DFT (r2SCAN) predicts that BaGa2O4 (space group Ama2) (remark: signs depend on the cell's orientation) has a SHG tensor component d33 of -2.27 pm/V, a SHG tensor component d32 of 1.75 pm/V and a SHG tensor component d31 of 0.76 pm/V.
r2SCAN+rVV10 gives Y6InSi2Se3 (space group C2/m) a Vzz at the In nucleus of -22.0 ×10²¹ V/m², a quadrupole asymmetry parameter for indium of 0.23, a modulus of the indium nuclear quadrupole coupling e²Qq/h of 411 MHz, a max. NQR freq. (In) of 68.3 MHz, a Vzz at the Si nucleus of 1.49 ×10²¹ V/m² and a quadrupole asymmetry parameter for silicon of 0.38.
DFT (r2SCAN) gives Y4PbGe7 (space group Cm) a density of 6.580 g cm⁻³, an average nearest-neighbor distance of 2.785 Å, a unit cell dimension a of 8.073 Å, a cell length b of 7.968 Å, a lattice constant c of 8.644 Å and a conventional unit cell angle β of 103.5 deg.
DFT (r2SCAN) gives SrMgGaGe2 (space group I-4m2) an imaginary dielectric function ε2 (interband only) at 0.5 eV of 23, an imaginary dielectric function ε2 (interband only) at 0.75 eV of 20, an imaginary dielectric function ε2 (interband only) at 1 eV of 10, an imaginary dielectric function ε2 (interband only) at 1.25 eV of 16, an imaginary dielectric function ε2 (interband only) at 1.5 eV of 15 and an imaginary dielectric function ε2 (interband only) at 2 eV of 21.
DFT (r2SCAN) predicts that an antiperovskite Y3AlC(1 0 0) slab (terminated by Y2C over YAl) has an electron work function of 3.25 eV.
r2SCAN + spin-orbit coupling gives α-AgSbS2 (space group C2/c) an intrinsic thermopower at 900 K with a scattering rate proportional to the density of states of -775 μV K⁻¹.
DFT-PBEsol gives the neutral Zr self-interstitial (Zr_{i}) in ScHfZr6 (space group P-6m2) (24-atom cell) a DOS near EF (about ±0.4 eV) of 1.097 states/eV per atom.
HSE06 + spin-orbit coupling predicts that conduction electrons in AgNO3 (space group R3m) has a S (300 K, doping 1e+18 cm⁻³) of -511 μV K⁻¹, a S (300 K, doping 1e+19 cm⁻³) of -315 μV K⁻¹, a S (300 K, doping 1e+20 cm⁻³) of -138 μV K⁻¹ and a S (300 K, doping 1e+21 cm⁻³) of -40 μV K⁻¹.
r2SCAN+D3(BJ) predicts that C2BrNO (space group P-1) (at 1.5 GPa) has a lowest zone-centre optic mode frequency (negative when imaginary) of 47.68 cm-1.
r2SCAN+U+rVV10 predicts that Ga2CrO5 (space group C2/m) has a density of 5.64 g cm⁻³, a formation energy with respect to competing phases of 22 meV per atom and a density of states at the Fermi level of 0.05 per eV per atom.
DFT (r2SCAN) predicts that SrMnGe2 (space group P21/m) has a shear modulus of 27.1 GPa, a Young's modulus of 69.8 GPa, a transverse contraction ratio of 0.29, a density of 5.35 g cm⁻³, a bulk modulus of 54.4 GPa and an elastic anisotropy index Aᵁ of 1.2.
DFT (r2SCAN) gives Ti4CoCu3 (space group P4mm) an enthalpy of formation of -0.10 eV/atom.
DFT (r2SCAN) gives GaZrSe (space group I4/mmm) a modulus of the zirconium nuclear quadrupole coupling e²Qq/h of 2.80 MHz, a max. NQR freq. (Zr) of 0.841 MHz, a Vzz at the Se nucleus of -3.35 ×10²¹ V/m² and a quadrupole asymmetry parameter for selenium of 0.00.
DFT (r2SCAN) predicts that Gd2ReO5 (space group I4/m) has a magnitude of the spin contribution to the gadolinium magnetic moment in the presence of SOC of 6.83 μB.
r2SCAN+rVV10 predicts that RbFe2Te3 (space group Cmcm) has an energy above the hull (EAH) of 0.0 meV per atom, a cohesive energy Ec of 3.51 eV/atom, a density of 5.11 g cm⁻³ and a ΔHf (incl. SOC) of -0.469 eV/atom.
DFT (r2SCAN) predicts that RhCu3 (space group I4/mmm) has a unit cell dimension a of 3.683 Å, a lattice constant c of 7.163 Å, a density of 10.03 g cm⁻³ and an average nearest-neighbor distance of 2.569 Å.
DFT (r2SCAN) predicts that Gd(TeO3)F (space group P21/m) has an average volume per atom of 18.4 Å3/atom.
r2SCAN with HSE06 band edges predicts that substitutional N on the O site (NO) in sillenite-type Bi12TiO20 (site 8c at 0.19 0.19 0.19) has a 0–0 transition energy for electron capture starting from charge state 0 of 2.49 eV, a reorganization energy for electron capture by the q = 0 defect of 1.04 eV, a mean phonon energy ħω for electron capture at q = 0 of 34 meV, a lower limit on the Huang–Rhys factor for electron capture by a center of charge 0 of 30.9, a classical barrier for nonradiative electron capture in the 0 charge state of 0.51 eV and a luminescence band maximum for radiative capture of an electron by the defect with charge 0 of 1.45 eV.
r2SCAN+rVV10 gives NbHPo2 (space group R3m) a minimum Nb–H interatomic distance of 2.12 Å, a minimum H–Po interatomic distance of 2.92 Å and a minimum Nb–Po interatomic distance of 2.92 Å.
DFT (r2SCAN) gives a slab cut parallel to the (10-10) plane of BaRh2In (about 12 Å thick (on the ordered crystal's own axes)) an electron work function of 2.89 eV.
DFT (r2SCAN) gives Sc4AgInAl2 (space group R-3m) a 11 component of the elastic stiffness tensor in Voigt notation of 156 GPa, a 12 component of the elastic stiffness tensor in Voigt notation of 53.7 GPa, a 13 component of the elastic stiffness tensor in Voigt notation of 33.9 GPa, a 33 component of the elastic stiffness tensor in Voigt notation of 175 GPa, a 44 component of the elastic stiffness tensor in Voigt notation of 31.5 GPa and a 14 component of the elastic stiffness tensor in Voigt notation of -29.2 GPa.
DFT (r2SCAN) predicts that ordered PbSe0.8Te0.2 (space group R-3m) (at 8 GPa) (remark: without LO-TO splitting) has a highest-frequency Γ mode without LO–TO splitting of 171 cm-1.
DFT (r2SCAN) gives CePtSn (space group Pnma) a CIE L* of 74 and a CIELAB red-green coordinate a* of -1.
r2SCANh gives TiPoO4 (space group P21212) a calculated band gap of 2.37 eV.